DFT results

1. TiMo$_2$Te$_6$ (C2/m): rVV10 lowest zone-center optical phonon frequency (negative if imaginary) -61.13 cm^-1
2. CdZnIn4O8 (R3m): PET-MAD-S 1.6 (machine-learned potential) lowest zone-center optical phonon frequency (negative if imaginary) 78.85 cm^-1, lattice thermal conductivity at 300 K, averaged over x, y and z 7.045 W/m-K, basal-plane (⊥ c) lattice thermal conductivity at T = 300 K 7.186 W/m-K, lattice contribution to the c-axis thermal conductivity at 300 K 6.763 W/m-K, average κ$_L$ at 300 K (isotopically pure) 7.086 W/m-K
3. ZnCd$_3$Se$_4$ (I$\bar{4}$2m): DFT (r2SCAN) lowest zone-center optical phonon frequency (negative if imaginary) 46.64 cm^-1
4. Au3Cd2 (I4/mmm), on the lattice of Au3Ag2: DFT (r2SCAN) lowest zone-center optical phonon frequency (negative if imaginary) 44.15 cm^-1
5. PbZr (Cmcm): PET-OMat-S (machine-learned potential) lowest zone-center optical phonon frequency (negative if imaginary) 45.95 cm^-1
6. AlLu$_4$Mg$_3$ (P4/mmm): SevenNet-0 (machine-learned potential) lowest zone-center optical phonon frequency (negative if imaginary) 38.10 cm^-1
7. YAuS2 (P2/m): DFT-PBEsol lowest zone-center optical phonon frequency (negative if imaginary) 35.32 cm^-1
8. Cu2Tl2STe3 (C2): MACE-MPA-0 (machine-learned potential) lowest zone-center optical phonon frequency (negative if imaginary) 37.09 cm^-1
9. HgSr$_2$I$_4$ (R$\bar{3}$m), cell parameters taken from Ca$_2$HgI$_4$: rVV10 lowest zone-center optical phonon frequency (negative if imaginary) 23.00 cm^-1
10. Zn$_2$Pt$_2$Rh$_2$VNb (C222): DFT (r2SCAN) lowest zone-center optical phonon frequency (negative if imaginary) 91.30 cm^-1
11. W$_4$Nb (I4/m): hybrid DFT (HSE06) lowest zone-center optical phonon frequency (negative if imaginary) 147.5 cm^-1
12. TaZrTiSe$_6$ (P3m1): r2SCAN+rVV10 lowest zone-center optical phonon frequency (negative if imaginary) 21.50 cm^-1
13. Ge3Si2 (R-3m), +4.5% biaxial strain in the (0001) plane: DFT-PBEsol lowest zone-center optical phonon frequency (negative if imaginary) 50.44 cm^-1
14. IrLiK$_2$Cl$_6$ (I4/m): DFT (r2SCAN) lowest zone-center optical phonon frequency (negative if imaginary) -64.93 cm^-1, mean electronic dielectric constant ε$_∞$ 3.260, static refractive index n(0) averaged over directions 1.806
15. Cd2Sn2As2BiSb (C2), +2.4% uniaxial strain along [100]: DFT (r2SCAN) lowest zone-center optical phonon frequency (negative if imaginary) 34.98 cm^-1
16. AlZr$_4$SiN$_2$ (P$\bar{6}$m2): DFT-PBEsol lowest zone-center optical phonon frequency (negative if imaginary) 81.84 cm^-1, e-ph resistivity at 300 K (I ∥ ab) 25.62 uOhm cm, phonon-limited resistivity along the c axis at 300 K 55.27 uOhm cm, e-ph coupling constant 0.482, 300 K electron mean free path 5.297 nm
17. Zn2Pb2Bi3As (C2): PET-OMAD-S (machine-learned potential) lowest zone-center optical phonon frequency (negative if imaginary) 26.00 cm^-1
18. Mo$_2$InTlO$_8$ (P$\bar{3}$m1): DFT (LDA) lowest zone-center optical phonon frequency (negative if imaginary) -57.67 cm^-1
19. SrPd5 (P6/mmm): hybrid DFT (HSE06) lowest zone-center optical phonon frequency (negative if imaginary) 51.05 cm^-1
20. SnCd$_4$Se$_5$ (I4/mmm), [110] axis strained uniaxially by +2%: DFT (r2SCAN) lowest zone-center optical phonon frequency (negative if imaginary) 28.15 cm^-1
21. TaRbF$_3$ (Pm$\bar{3}$m): DFT (LDA) lowest zone-center optical phonon frequency (negative if imaginary) 80.74 cm^-1
22. Zn7S3Te4 (Imm2): Stillinger-Weber (force field) lowest zone-center optical phonon frequency (negative if imaginary) 44.37 cm^-1
23. wurtzite CdTe (P6$_3$mc), (11$\bar{2}$0) plane strained biaxially by +2%: DFT-PBEsol lowest zone-center optical phonon frequency (negative if imaginary) 29.21 cm^-1
24. Co$_3$Si (P6$_3$/mmc), (10$\bar{1}$0) plane strained biaxially by +3%: PET-MAD-S 1.6 (machine-learned potential) lowest zone-center optical phonon frequency (negative if imaginary) 38.95 cm^-1